First-principles data

| formula | symmetry | method | resistivity rise at 300 K [% per K] | resistivity at 77 K [μΩ cm] | resistivity of 8nm wire along best of three axes at 300 K [μΩ cm] | current weighted mean free path at 300 K [nm] | Drude lifetime at 300 K [fs] | electronic thermal conductivity by Wiedemann Franz at 300 K [W/(m K)] |
|---|---|---|---|---|---|---|---|---|
| La2Rh3Si5 | Ibam | r2SCAN | 0.37 | 18 | 100 | 2.4 | 6.4 | 6.4 |